First-principles data

Calculations on half-Heusler ZrIrAs (#216) with HSE06 yield a calculated smallest valence-to-conduction band gap at the same k-point of 1.093 eV.
Calculations on Y3ZnS (Pnma) with r²SCAN+rVV10 yield an electric field gradient (EFG) Vzz at zinc nuclei of 3.73 ×10²¹ V/m², an EFG asymmetry (Zn) of 0.69, an absolute value of the nuclear quadrupole coupling constant of zinc of 11.0 MHz, a highest-frequency Zn NQR line of 3.07 MHz, an electric field gradient (EFG) Vzz at sulfur nuclei of 0.79 ×10²¹ V/m² and an EFG asymmetry (S) of 0.79.
Calculations on Ba2Pd6SbAs (R-3m) with r2SCAN yield an orbital-resolved DOS at EF for Ba 5d (eV⁻¹ per Ba atom) of 0.35, an orbital-resolved DOS at EF for Pd 4d (eV⁻¹ per Pd atom) of 0.37, an orbital-resolved DOS at EF for Sb 5s (eV⁻¹ per Sb atom) of 0.033, an orbital-resolved DOS at EF for Sb 5p (eV⁻¹ per Sb atom) of 0.99, an orbital-resolved DOS at EF for As 4s (eV⁻¹ per As atom) of 0.059 and an orbital-resolved DOS at EF for As 4p (eV⁻¹ per As atom) of 0.39.
Calculations on diamond cubic Si (Fd-3m) (at 300 K) with r2SCAN yield a 50% quantile of the κL-weighted phonon frequency distribution of 98 cm^-1 and a 90% quantile of the κL-weighted phonon frequency distribution of 223 cm^-1.
Calculations on largely disordered AuTi on amorphous ZrO2 with 2 O/nm² between them with r2SCAN (remark: a learned potential made the glass) yield a metal work function after separation from the dielectric of 4.138 eV and an unrelaxed work of adhesion of 4.318 J/m^2.
Calculations on CaMn2Sb2 (#164) with r²SCAN with spin–orbit coupling yield a magnetic anisotropy constant K of -0.99 MJ/m³ and an anisotropy energy E_ani of -0.40 meV per magnetic atom.
Calculations on the (11-20) surface of Hf2TaC2N (P3m1) (9.6 Å film) with PBEsol yield a density of states within about 0.2 eV of the Fermi energy of 0.351 states/eV per atom.
With r²SCAN+rVV10 with HSE06 band edges, we obtain for F-43m BAs(110) on I4/mmm Na4OI2(001) a valence band step from the substrate to the film of 0.218 eV and a conduction band step from the substrate to the film of -1.75 eV.
With r2SCAN, we obtain for MgRuGe2 (#63) a plasma energy ħω_p of 2.64 eV, a root-mean-square Fermi velocity of 4.29 ×10⁵ m/s, an interconnect figure of merit ρλ of 36.2 ×10⁻¹⁶ Ω m², a lowest free-carrier plasma energy of 2.40 eV, a highest plasma frequency ωp in any direction of 2.77 eV and an electrical resistivity times electron mean free path (ρ·λ) for transport along the best axis of 34.4 ×10⁻¹⁶ Ω m².
With LDA, we obtain for LaPt2Ge2 (#139) an atomic volume of 18.8 Å³/atom.
Calculations on amorphous Ni57W43 with r2SCAN (remark: a learned potential made the glass; some cells are partly ordered) yield a mass density of 14.5 g/cc.
Calculations on CH3I (#62) with r²SCAN+rVV10 shifted to the HSE06 gap yield a refractive index at 589 nm for light polarized along a of 1.81, an index of refraction along b at a wavelength of 589 nm of 1.72 and an index of refraction along c at a wavelength of 589 nm of 2.03.